Simulation summary

Ba5ZnAl5 (P-6m2) was studied in r²SCAN, where its Al–Al nearest-neighbor distance equals 2.73 Å, its nearest-neighbour Ba–Al distance equals 3.49 Å and its nearest-neighbour Ba–Zn distance equals 3.49 Å.
Pt2Rh3Ru2 (C2/m) was studied in r²SCAN, where its modulus of rigidity equals 165 GPa, its E equals 418 GPa, its Poisson's ratio (μ) equals 0.26, its ρ_calc equals 15.2 g cm⁻³, its inverse volume compressibility equals 296 GPa and its Ranganathan–Ostoja-Starzewski anisotropy index equals 0.25.
the I4_1/a SrWO4(001)/Cmcm InPO4(011) heterointerface was studied in r2SCAN+rVV10 with HSE06 band edges, where its band offset VBM(SrWO4) − VBM(InPO4) equals -0.03 eV and its band offset CBM(SrWO4) − CBM(InPO4) equals 1.39 eV.
Within HSE06 with spin–orbit coupling, valence-band holes in ordered Sc0.125Al0.875N (Cm) is found to have a Seebeck coefficient S at T = 600 K and doping concentration 1e+18 cm⁻³ of 757 uV/K, a Seebeck coefficient S at T = 600 K and doping concentration 1e+19 cm⁻³ of 559 uV/K, a Seebeck coefficient S at T = 600 K and doping concentration 1e+20 cm⁻³ of 362 uV/K and a Seebeck coefficient S at T = 600 K and doping concentration 1e+21 cm⁻³ of 175 uV/K.
the (101) RhMgSr2O6 surface (I4/m) (half a layer of Mg termination above O, from the bulk band edges) was studied in HSE06, where its surface electron affinity (EA) equals 4.02 eV.
Ru3MoSc2 (Cmmm) was studied in r²SCAN, where its elastic constant C11 equals 303 GPa, its elastic constant C12 equals 149 GPa, its elastic constant C13 equals 94.3 GPa, its elastic constant C22 equals 309 GPa, its elastic constant C23 equals 127 GPa and its elastic constant C33 equals 338 GPa.
In the lab, MnO2 (P42/mnm) shows a density of 5.06 g/cm³ (pyrolusite, single crystal) and a bulk modulus of 260 GPa (pyrolusite, isothermal). pyrolusite (MnO2) was studied in r2SCAN+U, where its modulus of rigidity equals 119 GPa, its E equals 308 GPa, its Poisson's ratio (μ) equals 0.29, its ρ_calc equals 5.21 g cm⁻³, its inverse volume compressibility equals 249 GPa and its Ranganathan–Ostoja-Starzewski anisotropy index equals 4.1.
Within r2SCAN+rVV10, Sb2AsS2 (2L) is found to have a separation energy per unit area of 0.491 J/m², a tangential stiffness of 27.2 GPa/nm and an interlayer distance between facing atomic planes of 2.51 Å.
Within r2SCAN+rVV10, Au3KRb2As2 (R-3m) is found to have an atomic volume of 28.8 Å³/atom.
Within r2SCAN+rVV10, Fm-3m Cu(111) deposited on P2_1/c ZrO2(110) is found to have a minimum atom–atom distance between film and substrate of 1.98 Å and an interface dipole Δ of 1.62 eV.
Within r²SCAN, PtMg3 (P6_3/mmc) is found to have a volume-normalized absorption cross section of a small nanosphere in water (400–700 nm) of 25 μm²/μm³ and a volume-normalized absorption cross section of a small nanosphere in water (700–1350 nm) of 4.9 μm²/μm³.
Within WC, the (100) GaInTe3 surface (C2) (19.1 Å thick) (remark: doubtful: it includes the strain energy of another functional's geometry) is found to have a specific surface energy of 0.43 J/m².